Computed values

Mg3Rh4Sn [R-3m] by r²SCAN → unscreened free-carrier plasma energy ħω_p 5.45 eV, minimum unscreened ħω_p over polarizations 5.40 eV, lowest-energy plasmon 16.42 eV, −ε′/ε″ (633 nm) 0.24, opaque-surface solar absorptance α_sol 40 %, visible light transmission (VLT) through a 10 nm film 29 %
ScIrIn2 [Cmcm] by r²SCAN → unscreened free-carrier plasma energy ħω_p 4.29 eV, minimum unscreened ħω_p over polarizations 3.89 eV, lowest-energy plasmon 12.66 eV, opaque-surface solar absorptance α_sol 46 %, visible light transmission (VLT) through a 10 nm film 21 %, bandwidth of hyperbolic dispersion 0.00 eV
BaCuSnSb [Cmcm] by r2SCAN+rVV10 → unscreened free-carrier plasma energy ħω_p 3.93 eV, minimum unscreened ħω_p over polarizations 1.88 eV, lowest-energy plasmon 11.41 eV, −ε′/ε″ (633 nm) 0.21, opaque-surface solar absorptance α_sol 43 %, visible light transmission (VLT) through a 10 nm film 33 %
Y3Ag3In8 [Immm] by r²SCAN → unscreened free-carrier plasma energy ħω_p 2.99 eV, minimum unscreened ħω_p over polarizations 2.83 eV, lowest-energy plasmon 11.70 eV, −ε′/ε″ (633 nm) 0.10, opaque-surface solar absorptance α_sol 38 %, visible light transmission (VLT) through a 10 nm film 16 %
NbMo5 [C2/m] by r²SCAN → unscreened free-carrier plasma energy ħω_p 7.86 eV, minimum unscreened ħω_p over polarizations 7.70 eV, lowest-energy plasmon 11.15 eV, −ε′/ε″ (633 nm) 0.03, opaque-surface solar absorptance α_sol 33 %, visible light transmission (VLT) through a 10 nm film 14 %
LaScMg4 [F-43m] by r²SCAN → unscreened free-carrier plasma energy ħω_p 3.13 eV, lowest-energy plasmon 10.95 eV, −ε′/ε″ (633 nm) 0.26, opaque-surface solar absorptance α_sol 35 %, visible light transmission (VLT) through a 10 nm film 25 %, average interband dielectric loss factor ε″ over the 800–2500 nm band 45
Sc3Mg2Ga4 [C2/m] by r²SCAN → unscreened free-carrier plasma energy ħω_p 3.58 eV, minimum unscreened ħω_p over polarizations 3.29 eV, lowest-energy plasmon 14.04 eV, opaque-surface solar absorptance α_sol 43 %, visible light transmission (VLT) through a 10 nm film 26 %, bandwidth of hyperbolic dispersion 0.00 eV
MgHfB4 [P6/mmm] by r²SCAN → unscreened free-carrier plasma energy ħω_p 4.89 eV, minimum unscreened ħω_p over polarizations 4.59 eV, lowest-energy plasmon 19.98 eV, onset of interband transitions 0.82 eV, opaque-surface solar absorptance α_sol 54 %, visible light transmission (VLT) through a 10 nm film 42 %
La3Rh4In2 [C2/m] by r²SCAN → unscreened free-carrier plasma energy ħω_p 3.37 eV, minimum unscreened ħω_p over polarizations 2.43 eV, lowest-energy plasmon 11.33 eV, opaque-surface solar absorptance α_sol 43 %, visible light transmission (VLT) through a 10 nm film 25 %, bandwidth of hyperbolic dispersion 0.00 eV
La5Sc2Mg [I4mm] by r²SCAN → unscreened free-carrier plasma energy ħω_p 2.49 eV, lowest-energy plasmon 10.62 eV, −ε′/ε″ (633 nm) 0.69, opaque-surface solar absorptance α_sol 29 %, visible light transmission (VLT) through a 10 nm film 21 %, bandwidth of hyperbolic dispersion 0.00 eV
PtBiAs [P213] by r²SCAN → unscreened free-carrier plasma energy ħω_p 2.13 eV, lowest-energy plasmon 17.61 eV, opaque-surface solar absorptance α_sol 42 %, visible light transmission (VLT) through a 10 nm film 14 %, average interband dielectric loss factor ε″ over the 800–2500 nm band 34
La3BiS2 [P-3m1] by r2SCAN+rVV10 → unscreened free-carrier plasma energy ħω_p 2.88 eV, minimum unscreened ħω_p over polarizations 2.18 eV, lowest-energy plasmon 11.83 eV, opaque-surface solar absorptance α_sol 57 %, visible light transmission (VLT) through a 10 nm film 57 %, bandwidth of hyperbolic dispersion 0.00 eV
Sn6AsTe3S2 [C2/m] by r2SCAN+rVV10 → unscreened free-carrier plasma energy ħω_p 3.64 eV, minimum unscreened ħω_p over polarizations 3.45 eV, lowest-energy plasmon 15.43 eV, −ε′/ε″ (633 nm) 0.12, opaque-surface solar absorptance α_sol 37 %, visible light transmission (VLT) through a 10 nm film 10 %
EuOs2P2 [I4/mmm] by r²SCAN → unscreened free-carrier plasma energy ħω_p 3.66 eV, minimum unscreened ħω_p over polarizations 3.53 eV, lowest-energy plasmon 19.51 eV, opaque-surface solar absorptance α_sol 53 %, visible light transmission (VLT) through a 10 nm film 38 %, bandwidth of hyperbolic dispersion 0.00 eV
BaSr5Mg6 [Cmmm] by r²SCAN → unscreened free-carrier plasma energy ħω_p 3.53 eV, minimum unscreened ħω_p over polarizations 3.30 eV, lowest-energy plasmon 8.02 eV, −ε′/ε″ (633 nm) 0.26, opaque-surface solar absorptance α_sol 36 %, visible light transmission (VLT) through a 10 nm film 36 %
VMo4Al [C2/m] by r²SCAN → unscreened free-carrier plasma energy ħω_p 3.61 eV, minimum unscreened ħω_p over polarizations 3.27 eV, lowest-energy plasmon 22.84 eV, opaque-surface solar absorptance α_sol 38 %, visible light transmission (VLT) through a 10 nm film 14 %, bandwidth of hyperbolic dispersion 0.00 eV
NiBi3 [Im-3] by r2SCAN+rVV10 → unscreened free-carrier plasma energy ħω_p 3.85 eV, lowest-energy plasmon 14.98 eV, −ε′/ε″ (633 nm) 0.32, opaque-surface solar absorptance α_sol 34 %, visible light transmission (VLT) through a 10 nm film 20 %, average interband dielectric loss factor ε″ over the 800–2500 nm band 54
LaPd5P2 [Immm] by r²SCAN → unscreened free-carrier plasma energy ħω_p 3.16 eV, minimum unscreened ħω_p over polarizations 3.06 eV, lowest-energy plasmon 13.99 eV, −ε′/ε″ (633 nm) 0.01, opaque-surface solar absorptance α_sol 47 %, visible light transmission (VLT) through a 10 nm film 35 %
Y4PtGe8 [Pmm2] by r²SCAN → unscreened free-carrier plasma energy ħω_p 4.15 eV, minimum unscreened ħω_p over polarizations 2.03 eV, lowest-energy plasmon 15.57 eV, opaque-surface solar absorptance α_sol 43 %, visible light transmission (VLT) through a 10 nm film 25 %, bandwidth of hyperbolic dispersion 0.00 eV
BaCoSi2 [R-3m] by r²SCAN → unscreened free-carrier plasma energy ħω_p 3.56 eV, minimum unscreened ħω_p over polarizations 2.01 eV, lowest-energy plasmon 12.39 eV, −ε′/ε″ (633 nm) 0.09, opaque-surface solar absorptance α_sol 51 %, visible light transmission (VLT) through a 10 nm film 48 %
LaNiAsO [P4/nmm] by r²SCAN → unscreened free-carrier plasma energy ħω_p 3.82 eV, minimum unscreened ħω_p over polarizations 0.36 eV, lowest-energy plasmon 1.30 eV, width of the transparent region above the plasmon frequency 0.00 eV, opaque-surface solar absorptance α_sol 61 %, visible light transmission (VLT) through a 10 nm film 50 %
Ca3PtAl3Si2 [P-62m] by r²SCAN → unscreened free-carrier plasma energy ħω_p 3.31 eV, minimum unscreened ħω_p over polarizations 2.83 eV, lowest-energy plasmon 14.07 eV, opaque-surface solar absorptance α_sol 50 %, visible light transmission (VLT) through a 10 nm film 22 %, bandwidth of hyperbolic dispersion 0.00 eV
TiPtAu [P4/nmm] by r²SCAN → unscreened free-carrier plasma energy ħω_p 3.93 eV, minimum unscreened ħω_p over polarizations 2.98 eV, lowest-energy plasmon 11.82 eV, opaque-surface solar absorptance α_sol 49 %, visible light transmission (VLT) through a 10 nm film 17 %, bandwidth of hyperbolic dispersion 0.00 eV
ordered CaZn2In1.5Ga0.5 [P-4m2] by r²SCAN → unscreened free-carrier plasma energy ħω_p 6.10 eV, minimum unscreened ħω_p over polarizations 5.54 eV, lowest-energy plasmon 11.88 eV, −ε′/ε″ (633 nm) 0.10, opaque-surface solar absorptance α_sol 36 %, visible light transmission (VLT) through a 10 nm film 21 %